First-principles data

With DFT (r2SCAN), we obtain for Ti5S4 [I4/m, tetragonal] a G-modulus of 41 GPa and a Young's modulus (Y) of 109 GPa. Calculations on Mg vacancy (Vac_Mg) diffusion in MgP4 [P2_1/c, monoclinic] (ion charge: 2, path: the easiest) with HSE06 on a learned potential's paths yield a migration barrier of 1.86 eV. With r2SCAN+rVV10, we obtain for C30H24CoN4O14 [P-1, triclinic] an E above hull of 290 meV per atom, a cohesive energy (E_coh) of 5.14 eV per atom and a density ρ of 1.78 g/cm³. With DFT (r2SCAN), we obtain for Sc6Ag5Bi [Immm, orthorhombic] an average volume per atom of 20.8 Å³ per atom.